Computed values

| Compound | Space group | System | Functional | Remark | Result |
|---|---|---|---|---|---|
| O6 Sb2 U1 | C2/m, no. 12 | electrons | HSE06 + SOC | The electrons are so heavy that they may hop rather than move in bands, which the calculation assumes | S at carrier concentration 1e+18 cm⁻³ and T = 900 K -864 uV/K; S at carrier concentration 1e+19 cm⁻³ and T = 900 K -665 uV/K; S at carrier concentration 1e+20 cm⁻³ and T = 900 K -466 uV/K; S at carrier concentration 1e+21 cm⁻³ and T = 900 K -266 uV/K |
| tetragonal K₂SnCl₆ | - | electrons | HSE06 + SOC | - | S at carrier concentration 1e+18 cm⁻³ and T = 900 K -568 uV/K; S at carrier concentration 1e+19 cm⁻³ and T = 900 K -371 uV/K; S at carrier concentration 1e+20 cm⁻³ and T = 900 K -185 uV/K |
| Ca4 Ge1 Si1 | R3̄m, no. 166 | holes | r2SCAN + SOC | The undoped crystal's own electrons and holes change the coefficient by 10 μV/K or more up to 10¹⁹ per cm³ at 600 K and up to 10²⁰ at 900 K, and the second set's often at heavier doping and lower temperature too. Those values, of which some even have their sign reversed, hang on the gap, and on giving electrons and holes the same relaxation time. r2SCAN usually makes a gap too narrow | S at carrier concentration 1e+18 cm⁻³ and T = 900 K -338 uV/K; S at carrier concentration 1e+19 cm⁻³ and T = 900 K -133 uV/K; S at carrier concentration 1e+20 cm⁻³ and T = 900 K 475 uV/K; S at carrier concentration 1e+21 cm⁻³ and T = 900 K 318 uV/K |
| Ca1 Mg3 O4 | Cmmm, no. 65 | holes | HSE06 + SOC | - | S at carrier concentration 1e+18 cm⁻³ and T = 900 K 808 uV/K; S at carrier concentration 1e+19 cm⁻³ and T = 900 K 610 uV/K; S at carrier concentration 1e+20 cm⁻³ and T = 900 K 414 uV/K; S at carrier concentration 1e+21 cm⁻³ and T = 900 K 229 uV/K |
| BaCO3 | R3m | holes | r2SCAN + SOC | - | S at carrier concentration 1e+18 cm⁻³ and T = 900 K 793 uV/K; S at carrier concentration 1e+19 cm⁻³ and T = 900 K 594 uV/K; S at carrier concentration 1e+20 cm⁻³ and T = 900 K 397 uV/K; S at carrier concentration 1e+21 cm⁻³ and T = 900 K 205 uV/K |
| Nb3 O24 P6 Rh1 | R3, no. 146 | electrons | r2SCAN + SOC | The electrons are so heavy that they may hop rather than move in bands, which the calculation assumes | S at carrier concentration 1e+18 cm⁻³ and T = 900 K -797 uV/K; S at carrier concentration 1e+19 cm⁻³ and T = 900 K -599 uV/K; S at carrier concentration 1e+20 cm⁻³ and T = 900 K -400 uV/K; S at carrier concentration 1e+21 cm⁻³ and T = 900 K -200 uV/K |
| S1 Se4 Sr5 | I4/mmm, no. 139 | holes | r2SCAN + SOC | - | S at carrier concentration 1e+18 cm⁻³ and T = 900 K 656 uV/K; S at carrier concentration 1e+19 cm⁻³ and T = 900 K 458 uV/K; S at carrier concentration 1e+20 cm⁻³ and T = 900 K 267 uV/K; S at carrier concentration 1e+21 cm⁻³ and T = 900 K 121 uV/K |
| Ba1 F1 Ge1 In1 | P4/nmm, no. 129 | electrons | r2SCAN + SOC | The undoped crystal's own electrons and holes change the coefficient by 10 μV/K or more up to 10²⁰ per cm³ at 300 K, up to 10²⁰ at 600 K and up to 10²¹ at 900 K, and the second set's often at heavier doping and lower temperature too. Those values, of which some even have their sign reversed, hang on the overlap, and on giving electrons and holes the same relaxation time. r2SCAN can close a real gap. HSE06 gives these bands no gap | S at carrier concentration 1e+18 cm⁻³ and T = 900 K 14 uV/K; S at carrier concentration 1e+19 cm⁻³ and T = 900 K 14 uV/K; S at carrier concentration 1e+20 cm⁻³ and T = 900 K 12 uV/K |
| Ag5 As1 F2 O4 | Amm2, no. 38 | holes | HSE06 + SOC | - | S at carrier concentration 1e+18 cm⁻³ and T = 900 K 671 uV/K; S at carrier concentration 1e+19 cm⁻³ and T = 900 K 567 uV/K; S at carrier concentration 1e+20 cm⁻³ and T = 900 K 369 uV/K; S at carrier concentration 1e+21 cm⁻³ and T = 900 K 169 uV/K |
| Cu1 O8 W2 Y1 | P1̄, no. 2 | holes | r2SCAN + SOC | The undoped crystal's own electrons and holes change the coefficient by 10 μV/K or more up to 10¹⁸ per cm³ at 900 K, and the second set's often at heavier doping and lower temperature too. Those values hang on the gap, and on giving electrons and holes the same relaxation time. r2SCAN usually makes a gap too narrow. HSE06 gives these bands a gap of 2.35 eV | S at carrier concentration 1e+18 cm⁻³ and T = 900 K 508 uV/K; S at carrier concentration 1e+19 cm⁻³ and T = 900 K 582 uV/K; S at carrier concentration 1e+20 cm⁻³ and T = 900 K 387 uV/K; S at carrier concentration 1e+21 cm⁻³ and T = 900 K 189 uV/K |
| Au2 Ba1 Se2 | I4₁/amd, no. 141 | holes | r2SCAN + SOC | - | S at carrier concentration 1e+18 cm⁻³ and T = 900 K 701 uV/K; S at carrier concentration 1e+19 cm⁻³ and T = 900 K 503 uV/K; S at carrier concentration 1e+20 cm⁻³ and T = 900 K 307 uV/K; S at carrier concentration 1e+21 cm⁻³ and T = 900 K 124 uV/K |
| Ag2 Se1 Te3 Y2 | Cm, no. 8 | holes | r2SCAN + SOC | The undoped crystal's own electrons and holes change the coefficient by 10 μV/K or more up to 10¹⁸ per cm³ at 900 K, and the second set's often at heavier doping and lower temperature too. Those values hang on the gap, and on giving electrons and holes the same relaxation time. r2SCAN usually makes a gap too narrow. HSE06 gives these bands a gap of 1.23 eV | S at carrier concentration 1e+18 cm⁻³ and T = 900 K 493 uV/K; S at carrier concentration 1e+19 cm⁻³ and T = 900 K 351 uV/K; S at carrier concentration 1e+20 cm⁻³ and T = 900 K 183 uV/K; S at carrier concentration 1e+21 cm⁻³ and T = 900 K 105 uV/K |